At the a learned potential, harmonic, at constant volume, without any electrons' part, on a structure that the potential relaxed and DFT didn't level, wurtzite MgO (space group P6₃mc) shows a harmonic phonon heat capacity at 298 K calculated with a machine-learned potential of 35.6 J/(mol K). In the lab, MgO (Fm-3m) shows a heat capacity of 37.4 J/(mol K).